DFT results

Cd4Te3S (R3m)
functional: a calculation of effective masses (r2SCAN on HSE06's structure, without spin-orbit coupling)
separation ΔE between the top valence band and the next lower band at the hole band edge: 0.00 eV